{"formula": "Ag3In2As3O12", "sg": "C2/c", "xc": "HSE06", "theoretical least direct gap [eV]": 1.93, "theoretical band gap with spin-orbit coupling [eV]": 1.85}